First-principles data

With r2SCAN+U, we obtain for Sr4CrTa3O12 [Im-3m] a bare intraband plasma frequency ħω_p of 2.70 eV, a lowest volume plasmon energy E$_{p}$ of 1.64 eV, a width of the transparent window on the high-energy side of the plasmon of 1.80 eV, an absorptance averaged over the solar spectrum in the opaque limit of 70 %, a T$_{lum}$ (film thickness 10 nm) of 96 % and an average imaginary part of the interband relative permittivity (800–2500 nm) of 5.3.

Calculations on Ni$_{4}$TbP$_{2}$ [P4$_{2}$/mnm] with DFT-r2SCAN yield a bare intraband plasma frequency ħω_p of 2.82 eV, a minimum unscreened plasma energy over polarizations of 2.60 eV, a localized surface plasmon resonance quality factor −ε$_{1}$/ε$_{2}$ at 633 nm of 0.21, an absorptance averaged over the solar spectrum in the opaque limit of 43 %, a T$_{lum}$ (film thickness 10 nm) of 35 % and an average imaginary part of the interband relative permittivity (800–2500 nm) of 39.

With DFT-r2SCAN, we obtain for MgTaCoIr [F-43m] a bare intraband plasma frequency ħω_p of 2.99 eV, a lowest volume plasmon energy E$_{p}$ of 16.27 eV, an absorptance averaged over the solar spectrum in the opaque limit of 50 %, a T$_{lum}$ (film thickness 10 nm) of 21 % and an average imaginary part of the interband relative permittivity (800–2500 nm) of 23.

With DFT-r2SCAN, we obtain for ZnIr$_{3}$Cr$_{2}$ [P4/mmm] a bare intraband plasma frequency ħω_p of 4.38 eV, a minimum unscreened plasma energy over polarizations of 3.03 eV, a localized surface plasmon resonance quality factor −ε$_{1}$/ε$_{2}$ at 633 nm of 0.22, an absorptance averaged over the solar spectrum in the opaque limit of 34 %, a T$_{lum}$ (film thickness 10 nm) of 15 % and a spectral extent of optical hyperbolicity of 0.00 eV.

With DFT-r2SCAN, we obtain for MgHf2Ir2 [P4/mbm] a bare intraband plasma frequency ħω_p of 4.36 eV, a minimum unscreened plasma energy over polarizations of 3.43 eV, a lowest volume plasmon energy E$_{p}$ of 14.15 eV, an absorptance averaged over the solar spectrum in the opaque limit of 46 %, a T$_{lum}$ (film thickness 10 nm) of 30 % and a spectral extent of optical hyperbolicity of 0.00 eV.

Calculations on SrCaSn3 [Cmcm] with DFT-r2SCAN yield a bare intraband plasma frequency ħω_p of 3.05 eV, a minimum unscreened plasma energy over polarizations of 1.96 eV, a lowest volume plasmon energy E$_{p}$ of 11.76 eV, a localized surface plasmon resonance quality factor −ε$_{1}$/ε$_{2}$ at 633 nm of 0.11, an absorptance averaged over the solar spectrum in the opaque limit of 51 % and a T$_{lum}$ (film thickness 10 nm) of 33 %.

With DFT-r2SCAN, we obtain for Rh$_{2}$SbAs [P2$_{1}$/m] a bare intraband plasma frequency ħω_p of 3.15 eV, a minimum unscreened plasma energy over polarizations of 2.66 eV, a lowest volume plasmon energy E$_{p}$ of 19.94 eV, an absorptance averaged over the solar spectrum in the opaque limit of 49 %, a T$_{lum}$ (film thickness 10 nm) of 24 % and a spectral extent of optical hyperbolicity of 0.00 eV.

Calculations on RuTa$_{3}$ [Immm] with DFT-r2SCAN yield a bare intraband plasma frequency ħω_p of 5.30 eV, a minimum unscreened plasma energy over polarizations of 4.71 eV, a lowest volume plasmon energy E$_{p}$ of 15.98 eV, a localized surface plasmon resonance quality factor −ε$_{1}$/ε$_{2}$ at 633 nm of 0.02, an absorptance averaged over the solar spectrum in the opaque limit of 36 % and a T$_{lum}$ (film thickness 10 nm) of 14 %.

Calculations on La$_{8}$GeSe$_{7}$ [Fm$\bar{3}$m] with r2SCAN+rVV10 yield a bare intraband plasma frequency ħω_p of 4.17 eV, a lowest volume plasmon energy E$_{p}$ of 11.52 eV, an absorptance averaged over the solar spectrum in the opaque limit of 53 %, a T$_{lum}$ (film thickness 10 nm) of 61 % and an average imaginary part of the interband relative permittivity (800–2500 nm) of 2.7.

Calculations on AgCuPd$_{2}$ [P4/mmm] with DFT-r2SCAN yield a bare intraband plasma frequency ħω_p of 6.48 eV, a minimum unscreened plasma energy over polarizations of 6.00 eV, a localized surface plasmon resonance quality factor −ε$_{1}$/ε$_{2}$ at 633 nm of 0.55, an absorptance averaged over the solar spectrum in the opaque limit of 34 %, a T$_{lum}$ (film thickness 10 nm) of 31 % and a spectral extent of optical hyperbolicity of 0.00 eV.

With DFT-r2SCAN, we obtain for ZnPd$_{3}$Sc$_{2}$ [P$\bar{3}$m1] a bare intraband plasma frequency ħω_p of 4.73 eV, a minimum unscreened plasma energy over polarizations of 4.57 eV, a lowest volume plasmon energy E$_{p}$ of 11.63 eV, a localized surface plasmon resonance quality factor −ε$_{1}$/ε$_{2}$ at 633 nm of 0.83, an absorptance averaged over the solar spectrum in the opaque limit of 35 % and a T$_{lum}$ (film thickness 10 nm) of 54 %.

Calculations on Al$_{7}$AgCa$_{2}$ [P$\bar{4}$m2] with DFT-r2SCAN yield a bare intraband plasma frequency ħω_p of 4.18 eV, a minimum unscreened plasma energy over polarizations of 1.64 eV, a lowest volume plasmon energy E$_{p}$ of 13.26 eV, an absorptance averaged over the solar spectrum in the opaque limit of 39 %, a T$_{lum}$ (film thickness 10 nm) of 14 % and a spectral extent of optical hyperbolicity of 0.19 eV.

With DFT-r2SCAN, we obtain for LaRhPtGe2 [P4/nmm] a bare intraband plasma frequency ħω_p of 3.89 eV, a minimum unscreened plasma energy over polarizations of 1.53 eV, a lowest volume plasmon energy E$_{p}$ of 13.77 eV, an absorptance averaged over the solar spectrum in the opaque limit of 44 %, a T$_{lum}$ (film thickness 10 nm) of 29 % and a spectral extent of optical hyperbolicity of 0.00 eV.

Calculations on Ni$_{4}$Ag$_{3}$SrO$_{12}$ [Im$\bar{3}$] with r2SCAN+U yield a bare intraband plasma frequency ħω_p of 2.45 eV, an absorptance averaged over the solar spectrum in the opaque limit of 61 %, a T$_{lum}$ (film thickness 10 nm) of 47 % and an average imaginary part of the interband relative permittivity (800–2500 nm) of 15.

Calculations on Hf$_{4}$SiN$_{3}$ [P6$_{3}$/mmc] with DFT-r2SCAN yield a bare intraband plasma frequency ħω_p of 4.78 eV, a minimum unscreened plasma energy over polarizations of 4.57 eV, a lowest volume plasmon energy E$_{p}$ of 18.74 eV, a localized surface plasmon resonance quality factor −ε$_{1}$/ε$_{2}$ at 633 nm of 0.44, an absorptance averaged over the solar spectrum in the opaque limit of 32 % and a T$_{lum}$ (film thickness 10 nm) of 20 %.

With DFT-r2SCAN, we obtain for AlSn4 [P2/c] a bare intraband plasma frequency ħω_p of 6.36 eV, a minimum unscreened plasma energy over polarizations of 5.82 eV, a lowest volume plasmon energy E$_{p}$ of 13.60 eV, a localized surface plasmon resonance quality factor −ε$_{1}$/ε$_{2}$ at 633 nm of 1.3, an absorptance averaged over the solar spectrum in the opaque limit of 17 % and a T$_{lum}$ (film thickness 10 nm) of 13 %.

Calculations on Ca6Mg5Ga [Immm] with DFT-r2SCAN yield a bare intraband plasma frequency ħω_p of 4.31 eV, a minimum unscreened plasma energy over polarizations of 4.09 eV, a lowest volume plasmon energy E$_{p}$ of 10.10 eV, a localized surface plasmon resonance quality factor −ε$_{1}$/ε$_{2}$ at 633 nm of 0.60, an absorptance averaged over the solar spectrum in the opaque limit of 32 % and a T$_{lum}$ (film thickness 10 nm) of 38 %.

With DFT-r2SCAN, we obtain for G-phase Ni$_{16}$Zr$_{6}$Si$_{7}$ a bare intraband plasma frequency ħω_p of 1.98 eV, an absorptance averaged over the solar spectrum in the opaque limit of 43 %, a T$_{lum}$ (film thickness 10 nm) of 21 % and an average imaginary part of the interband relative permittivity (800–2500 nm) of 41.

Calculations on LaScGe [P4/nmm] with DFT-r2SCAN yield a bare intraband plasma frequency ħω_p of 2.31 eV, a lowest volume plasmon energy E$_{p}$ of 13.53 eV, an absorptance averaged over the solar spectrum in the opaque limit of 55 %, a T$_{lum}$ (film thickness 10 nm) of 24 %, a spectral extent of optical hyperbolicity of 0.00 eV and an average imaginary part of the interband relative permittivity (800–2500 nm) of 15.

With DFT-r2SCAN, we obtain for Mo3B2 [P4/mbm] a bare intraband plasma frequency ħω_p of 5.77 eV, a minimum unscreened plasma energy over polarizations of 5.11 eV, a localized surface plasmon resonance quality factor −ε$_{1}$/ε$_{2}$ at 633 nm of 0.37, an absorptance averaged over the solar spectrum in the opaque limit of 34 %, a T$_{lum}$ (film thickness 10 nm) of 22 % and a spectral extent of optical hyperbolicity of 0.00 eV.

Calculations on Al$_{2}$VTa [I4/mmm] with DFT-r2SCAN yield a bare intraband plasma frequency ħω_p of 4.95 eV, a minimum unscreened plasma energy over polarizations of 4.33 eV, a lowest volume plasmon energy E$_{p}$ of 17.30 eV, a localized surface plasmon resonance quality factor −ε$_{1}$/ε$_{2}$ at 633 nm of 0.37, an absorptance averaged over the solar spectrum in the opaque limit of 37 % and a T$_{lum}$ (film thickness 10 nm) of 28 %.

Calculations on Pd$_{2}$CaP$_{2}$ [P4/mmm] with DFT-r2SCAN yield a bare intraband plasma frequency ħω_p of 4.69 eV, a minimum unscreened plasma energy over polarizations of 4.46 eV, a lowest volume plasmon energy E$_{p}$ of 15.55 eV, a localized surface plasmon resonance quality factor −ε$_{1}$/ε$_{2}$ at 633 nm of 0.01, an absorptance averaged over the solar spectrum in the opaque limit of 45 % and a T$_{lum}$ (film thickness 10 nm) of 38 %.

With DFT-r2SCAN, we obtain for Al$_{5}$MnZr [P4/mmm] a bare intraband plasma frequency ħω_p of 2.87 eV, a minimum unscreened plasma energy over polarizations of 2.34 eV, a lowest volume plasmon energy E$_{p}$ of 16.64 eV, a localized surface plasmon resonance quality factor −ε$_{1}$/ε$_{2}$ at 633 nm of 0.09, an absorptance averaged over the solar spectrum in the opaque limit of 43 % and a T$_{lum}$ (film thickness 10 nm) of 24 %.

Calculations on MgY$_{3}$Ba$_{3}$Se$_{8}$ [R$\bar{3}$m] with r2SCAN+rVV10 yield a bare intraband plasma frequency ħω_p of 2.26 eV, a lowest volume plasmon energy E$_{p}$ of 0.98 eV, a width of the transparent window on the high-energy side of the plasmon of 1.98 eV, an absorptance averaged over the solar spectrum in the opaque limit of 79 %, a T$_{lum}$ (film thickness 10 nm) of 91 % and a spectral extent of optical hyperbolicity of 0.00 eV.